First-principles data

With r2SCAN+rVV10, we obtain for SrAgCl4 (Pmmn) a volume of 25.7 Å³/atom.
With r²SCAN, we obtain for Sc2CoZn (Fm-3m) a volume of 17.1 Å³/atom.